First-principles data

[r²SCAN] Mg2HfNbN4 (P2/m, #10): Nb quadrupolar coupling magnitude = 17.7 MHz, highest Nb NQR frequency = 2.91 MHz
[r2SCAN+rVV10] CsCl5 (C2/m, #12): avg. Bader vol. (Cs) = 38.6 Å³, avg. Bader vol. (Cl) = 28.3 Å³
[r²SCAN] Mn2VSe4 (C2/m, #12), T = 300 K: upper cut-off frequency enclosing 50% of the integrated spectral thermal conductivity κ(ω) for 100 nm grains = 63 1/cm, upper cut-off frequency enclosing 90% of the integrated spectral thermal conductivity κ(ω) for 100 nm grains = 143 1/cm
[r2SCAN+U] SrMnWO6 (P-31c, #163) (remark: the magnetic order is undecided): highest magnetic moment on any atom = 2.63 Bohr magnetons, μ0M = 0.00 T, FM stabilisation energy against the most favourable competing order = 0.0 meV per magnetic atom